Computed values

[DFT (PBEsol)] Ta₂CrB₆ (space group P6/mmm, No. 191): net magnetic moment = 1.49 μB/formula unit